- fcc Cu(100)/anti-PbCl2-type Cs2S(100) interface: r2SCAN+rVV10 shortest interfacial contact distance 3.27 Å, dipole-induced potential shift at the interface 2.10 eV
- tetragonal TiAl3(112)/rhombohedral Ga2O3(01-12) interface: r2SCAN+rVV10 shortest interfacial contact distance 1.87 Å, dipole-induced potential shift at the interface -0.01 eV
- face-centered cubic Ag(100)/tetragonal SnF4(001) interface, lattice match 2: r2SCAN+rVV10 shortest interfacial contact distance 2.28 Å, dipole-induced potential shift at the interface -2.71 eV
- Fd-3m NdMg2(100) on I41/amd ZrSiO4(110): r2SCAN+rVV10 shortest interfacial contact distance 2.00 Å, dipole-induced potential shift at the interface -0.97 eV
- tetragonal Zn3P2(001)/cubic ZnGa2O4(100) interface: r2SCAN+rVV10 shortest interfacial contact distance 1.88 Å
- fcc Pt(111)/tetragonal Cu2ZnGeSe4(103) interface, lattice match 2: r2SCAN+rVV10 shortest interfacial contact distance 2.30 Å, dipole-induced potential shift at the interface 1.07 eV
- orthorhombic LaRh(010)/cubic K2SiF6(111) interface: r2SCAN+rVV10 shortest interfacial contact distance 2.87 Å, dipole-induced potential shift at the interface 1.60 eV
- face-centered cubic Ag(110)/cubic CsAu(110) interface: r2SCAN+rVV10 shortest interfacial contact distance 2.76 Å, dipole-induced potential shift at the interface 1.56 eV
- α-Al(100)/rhombohedral ZnSnO3(11-20) interface: r2SCAN+rVV10 shortest interfacial contact distance 1.77 Å, dipole-induced potential shift at the interface -1.18 eV
- Pm-3m CoAl(110) on P63mc CdSe(11-20): r2SCAN+rVV10 shortest interfacial contact distance 2.35 Å, dipole-induced potential shift at the interface 0.33 eV
- P63/mmc Ru(0001) on I4/mmm Ba2ZnN2(110): r2SCAN+rVV10 shortest interfacial contact distance 1.79 Å, dipole-induced potential shift at the interface 3.01 eV
- cubic Laves phase YPt2(110)/cubic Ge(110) interface: r2SCAN+rVV10 shortest interfacial contact distance 2.44 Å, dipole-induced potential shift at the interface -0.465 eV